Computed values

compound; symmetry; method; result
Sn₃Ge; P3m1, No. 156; PBE; "unit cell volume 133.4 Å³; number of formula units Z 1"
U(PO₄)F; Pnma, No. 62; r²SCAN+U; "unit cell volume 388.1 Å³; number of atoms in the cell 28"
MgTi3Fe4; R-3m; SevenNet-0 (machine-learned potential); "unit cell volume (hexagonal axes) 316.5 Å³; number of atoms in the cell 24"
TaNb₃C₂Sb₂; P3m1, No. 156; PET-OMat-S (machine-learned potential); unit cell volume (8 atoms) 128.4 Å³
Ag₂InGaO₄; P3̄m1, No. 164; PBEsol; "unit cell volume 106.1 Å³; number of formula units Z 1"
La₄Os₆O₁₉; I23, No. 197; PBEsol; "unit cell volume 733.7 Å³; number of formula units Z 2"
zircon-type LuVO4; I41/amd; r²SCAN+rVV10; unit cell volume (24 atoms) 304.8 Å³
Ba₂ZnIn₃; Cm, No. 8; r²SCAN+rVV10; "unit cell volume 363.0 Å³; number of formula units Z 2"
BaBi2Sb; P4/mmm; r²SCAN+rVV10; unit cell volume (4 atoms) 129.5 Å³
BaMg₂Ag₂Ga₂; R3̄m, No. 166; PBEsol; "unit cell volume (hexagonal axes) 474.0 Å³; number of formula units Z 3"
MgZn₄Se₅; I4̄, No. 82; r²SCAN; unit cell volume (20 atoms) 468.4 Å³
In₂CrO₃; P3̄, No. 147; r²SCAN+U; "unit cell volume 167.9 Å³; number of atoms in the cell 12"
Pt₃Cu; Pmmm, No. 47; LDA; "unit cell volume (4 atoms) 56.11 Å³; volume per atom 14.03 Å³"
β-indium(II) selenide; -; PBE+D3(BJ); "unit cell volume (Z = 4) 236.3 Å³; volume per atom 29.54 Å³"
rock-salt TiC; Fm-3m; r²SCAN; "unit cell volume 81.05 Å³; number of atoms in the cell 8"
AlZr3Si2Se3; P-4m2; r²SCAN; "unit cell volume 341.3 Å³; number of formula units Z 2"
Au₂ZrSn; Fm3̄m, No. 225; r²SCAN; "unit cell volume 319.7 Å³; number of formula units Z 4; volume per atom 19.98 Å³"
HfGeSe₄; Cmc2₁, No. 36; r²SCAN+rVV10; "unit cell volume 583.2 Å³; number of atoms in the cell 24"
Pt₆HgIn₅; Imm2, No. 44; r²SCAN+rVV10; unit cell volume (Z = 2) 487.0 Å³
B₂NP; R3m, No. 160; HISS; unit cell volume (hexagonal axes, Z = 6) 204.9 Å³
Be₂TeSe; P4̄m2, No. 115; LDA; "unit cell volume 75.65 Å³; number of atoms in the cell 4"
Fe₅Co₂; I4/mmm, No. 139; r²SCAN; "unit cell volume 161.0 Å³; number of formula units Z 2; volume per atom 11.50 Å³"
Al₂InGaAsSb₃; Amm2, No. 38; HISS+SOC; "unit cell volume 455.8 Å³; number of formula units Z 2"
SrCo₂P₄; I4/mmm, No. 139; PBEsol; unit cell volume (Z = 2) 227.0 Å³